Simulation summary

## CaRhAuGa2 (P4/nmm, no. 129)
r2SCAN results
E_hull: 95 meV/atom
cohesive energy Ec: 3.99 eV/atom
N(EF): 0.46 per eV per atom
γ_bare: 5.45 mJ/(mol K²)
theoretical density: 8.26 g/cm³
ΔEf with SOC: -0.666 eV/atom

## MgIrB4 (Pbam, no. 55)
r2SCAN results
E_hull: 58 meV/atom
cohesive energy Ec: 5.85 eV/atom
N(EF): 0.11 per eV per atom
γ_bare: 1.62 mJ/(mol K²)
theoretical density: 7.58 g/cm³
ΔEf with SOC: -0.246 eV/atom

## YTiAu2Ge2 (P3m1, no. 156), same cell size and shape as YScAu2Ge2
PBEsol+DMFT results
electronic specific heat coefficient: 27.804 mJ/(mol K²)

## LaRhPtSn2 (P4/nmm)
r2SCAN results
E_hull: 0.0 meV/atom
cohesive energy Ec: 5.24 eV/atom
N(EF): 0.46 per eV per atom
γ_bare: 5.40 mJ/(mol K²)
theoretical density: 10.08 g/cm³
ΔEf with SOC: -0.911 eV/atom

## Sc3Ti4 (P63/m, no. 176)
r2SCAN results
E_hull: 83 meV/atom
cohesive energy Ec: 4.32 eV/atom
N(EF): 0.93 per eV per atom
γ_bare: 15.40 mJ/(mol K²)
theoretical density: 3.82 g/cm³

## AgCuFeF6 (C2/c)
r2SCAN+U results
Cv (T = 50 K): 52.2 J/(mol K)
Cv (T = 100 K): 106.2 J/(mol K)
Cv (T = 200 K): 167.4 J/(mol K)
Cv (T = 298 K): 193.5 J/(mol K)
Cv (T = 600 K): 216.0 J/(mol K)
Cv (T = 1000 K): 221.4 J/(mol K)

## Pd5AuBi (P4/mmm, no. 123)
PBEsol+DMFT results
electronic specific heat coefficient: 6.923 mJ/(mol K²)

## Co3TeO8 (R-3m)
r2SCAN+U+rVV10 results
Cv (T = 50 K): 17 J/(mol K)
Cv (T = 100 K): 53 J/(mol K)
Cv (T = 200 K): 143 J/(mol K)
Cv (T = 298 K): 204 J/(mol K)
Cv (T = 600 K): 270 J/(mol K)
Cv (T = 1000 K): 288 J/(mol K)

## Ce2Co5B2 (P63/mmc, no. 194)
r2SCAN results
E_hull: 0.0 meV/atom
cohesive energy Ec: 5.19 eV/atom
N(EF): 0.49 per eV per atom
γ_bare: 10.35 mJ/(mol K²)
theoretical density: 9.06 g/cm³

## Bi2SeCl (R-3m)
r2SCAN+rVV10 results
E_hull: 40 meV/atom
cohesive energy Ec: 2.85 eV/atom
N(EF): 0.11 per eV per atom
γ_bare: 1.00 mJ/(mol K²)
theoretical density: 6.97 g/cm³
ΔEf with SOC: -0.523 eV/atom

## Ba3Au2Ge2 (Immm, no. 71)
r2SCAN results
E_hull: 83 meV/atom
cohesive energy Ec: 3.64 eV/atom
N(EF): 0.51 per eV per atom
γ_bare: 8.47 mJ/(mol K²)
theoretical density: 7.10 g/cm³
ΔEf with SOC: -0.675 eV/atom

## CoNiAgIr (Pmm2), +1% uniaxial strain along [010]
PBEsol+DMFT results
electronic specific heat coefficient: 64.56 mJ/(mol K²)